At the r2SCAN shifted to the HSE06 gap level, CaCd2F6 [P42/mnm] shows a n_⊥c (λ = 589 nm) of 1.48 and a real part of the refractive index for E ∥ c at 589 nm of 1.51.

According to r2SCAN+U shifted to the HSE06 gap, BaYCuCoO5 [P4mm, No. 99] has a n_⊥c (λ = 589 nm) of 2.79 and a real part of the refractive index for E ∥ c at 589 nm of 2.39.

At the r2SCAN+U shifted to the HSE06 gap level, MgV2O2(PO4)2 [P1, No. 1] shows an index of refraction at 589 nm along a principal axis tilted 25° from b of 1.85, a refractive index n at 31° from [100] (λ = 589 nm) of 1.91 and a principal refractive index at 589 nm (axis inclined 4° to c) of 2.20.

At the r2SCAN shifted to the HSE06 gap level, CaLaNpO6 [P-31c] shows a n_⊥c (λ = 589 nm) of 2.16 and a real part of the refractive index for E ∥ c at 589 nm of 2.07.

At the r2SCAN+rVV10 shifted to the HSE06 gap level, TlSc2I6 [C2/m, No. 12] shows a refractive index at 589 nm for light polarized along b of 1.51, a refractive index n at 33° from [100] (λ = 589 nm) of 2.13 and a principal refractive index at 589 nm (axis inclined 34° to c) of 2.26.

At the r2SCAN+rVV10 shifted to the HSE06 gap level, BaMgZn2Br8 [P-3] shows a n_⊥c (λ = 589 nm) of 1.96 and a real part of the refractive index for E ∥ c at 589 nm of 1.94.

According to r2SCAN+rVV10 shifted to the HSE06 gap, K2BaO2 [P-3m1, No. 164] has a n_⊥c (λ = 589 nm) of 1.86 and a real part of the refractive index for E ∥ c at 589 nm of 1.84.

According to r2SCAN shifted to the HSE06 gap, LiMnPaS4 [Imma] has a RI at 589 nm (along a) of 2.62, a refractive index at 589 nm for light polarized along b of 2.83 and a real part of the refractive index for E ∥ c at 589 nm of 2.83.

At the r2SCAN+rVV10 shifted to the HSE06 gap level, Cs6AuH3Br2 [C2/m, No. 12] shows a refractive index n at 44° from [100] (λ = 589 nm) of 1.82, a refractive index at 589 nm for light polarized along b of 1.84 and a principal refractive index at 589 nm (axis inclined 30° to c) of 1.85.

At the r2SCAN+rVV10 shifted to the HSE06 gap level, AgAuAl2Te4 [I-4, No. 82] shows a n_⊥c (λ = 589 nm) of 3.40 and a real part of the refractive index for E ∥ c at 589 nm of 3.32.

According to r2SCAN shifted to the HSE06 gap, CaAgBiF6 [P42nm] has a n_⊥c (λ = 589 nm) of 1.59 and a real part of the refractive index for E ∥ c at 589 nm of 1.63.

According to r2SCAN shifted to the HSE06 gap, CsPb(BF4)Cl2 [P-4m2, No. 115] has a n_⊥c (λ = 589 nm) of 1.79 and a real part of the refractive index for E ∥ c at 589 nm of 1.62.

According to r2SCAN+rVV10 shifted to the HSE06 gap, Na2BaU2S7 [I4/mmm, No. 139] has a n_⊥c (λ = 589 nm) of 3.74 and a real part of the refractive index for E ∥ c at 589 nm of 3.09.

At the r2SCAN shifted to the HSE06 gap level, MnZrS3 [P21/m, No. 11] shows a refractive index n at 35° from [100] (λ = 589 nm) of 3.53, a principal refractive index at 589 nm (axis inclined 29° to c) of 3.69 and a refractive index at 589 nm for light polarized along b of 3.71.

At the r2SCAN shifted to the HSE06 gap level, CsNa2CuO2 [I4/mmm, No. 139] shows a n_⊥c (λ = 589 nm) of 1.91 and a real part of the refractive index for E ∥ c at 589 nm of 1.92.

According to r2SCAN+U shifted to the HSE06 gap, FeMoO4F [C2/c] has a real part of the refractive index for E ∥ c at 589 nm of 2.00, a refractive index at 589 nm for light polarized along b of 2.06 and a refractive index along a* (λ = 589 nm) of 2.13.

At the r2SCAN+rVV10 shifted to the HSE06 gap level, KAgAuBr6 [P1, No. 1] shows an index of refraction at 589 nm along a principal axis tilted 48° from b of 1.77, a refractive index n at 52° from [100] (λ = 589 nm) of 2.33 and a principal refractive index at 589 nm (axis inclined 33° to c) of 2.88.

According to r2SCAN shifted to the HSE06 gap, CrAlP [I4mm, No. 107] has a n_⊥c (λ = 589 nm) of 5.42 and a real part of the refractive index for E ∥ c at 589 nm of 5.71.

At the r2SCAN+rVV10 shifted to the HSE06 gap level, Te2Br (ditellurium bromide) [Pnma, No. 62] shows a RI at 589 nm (along a) of 4.41, a refractive index at 589 nm for light polarized along b of 4.82 and a real part of the refractive index for E ∥ c at 589 nm of 4.94.

At the r2SCAN+rVV10 shifted to the HSE06 gap level, SiCl2 (silicon dichloride) [Pnma, No. 62] shows a RI at 589 nm (along a) of 1.83, a refractive index at 589 nm for light polarized along b of 2.13 and a real part of the refractive index for E ∥ c at 589 nm of 1.89.

According to r2SCAN+rVV10 shifted to the HSE06 gap, Tl3LaY2Te6 [C2/m, No. 12] has a refractive index at 589 nm for light polarized along b of 3.34, a refractive index n at 3° from [100] (λ = 589 nm) of 3.34 and a refractive index n for 589 nm light polarised almost normal to the a–b plane of 3.40.

According to r2SCAN+rVV10 shifted to the HSE06 gap, C20H13Br2P [P-1, No. 2] has a refractive index n for 589 nm light polarised almost normal to the a–b plane of 1.84, a refractive index n at 16° from [100] (λ = 589 nm) of 1.93 and an index of refraction at 589 nm along a principal axis tilted 7° from b of 2.12.

At the r2SCAN shifted to the HSE06 gap level, Tl3As2F9 [P-3m1, No. 164] shows a n_⊥c (λ = 589 nm) of 1.81 and a real part of the refractive index for E ∥ c at 589 nm of 1.78.

According to r2SCAN+rVV10 shifted to the HSE06 gap, Cs3Pd2Br7 [I4/mmm, No. 139] has a n_⊥c (λ = 589 nm) of 2.61 and a real part of the refractive index for E ∥ c at 589 nm of 2.35.